Calculated properties

- Ni5Al3Si7 (space group I-4m2, #119): r²SCAN conventional cell volume 399.9 Å³, number of formula units Z 2
- SrCu2S2 (space group P-3m1, #164): PET-OMAD-S (machine-learned potential) conventional cell volume 89.15 Å³, number of atoms in the cell 5
- BaSc2Zr (space group P-6m2, #187): PBEsol conventional cell volume (Z = 1) 111.6 Å³
- Sc2Zr2O7 (space group Fd-3m, #227): PBEsol conventional cell volume 1048 Å³, number of atoms in the cell 88
- Nb2CN (space group R-3m, #166): MACE-MPA-0 (machine-learned potential) conventional cell volume (hexagonal axes, 12 atoms) 134.5 Å³
- WSSe (space group Pm, #6): r2SCAN+D3(BJ) conventional cell volume (Z = 2) 115.6 Å³
- NiP4O12 (space group C2/c): r2SCAN+U conventional cell volume 850.7 Å³, number of formula units Z 4
- ThCr2Si2-type LaNi2As2: r²SCAN conventional cell volume 173.5 Å³, number of formula units Z 2
- nickel(IV) oxide (NiO2) (space group R-3m, #166): rVV10 conventional cell volume (hexagonal axes) 91.43 Å³, number of atoms in the cell 9
- Hf3Zn2In (space group P4/mmm): PBEsol conventional cell volume 110.7 Å³, number of formula units Z 1
- vanadium(II) sulfide (VS) (space group P6_3/mmc, #194): r²SCAN conventional cell volume 62.92 Å³, number of atoms in the cell 4
- NaICl2 (space group P63/mmc): MACE-MPA-0 (machine-learned potential) conventional cell volume (Z = 2) 278.2 Å³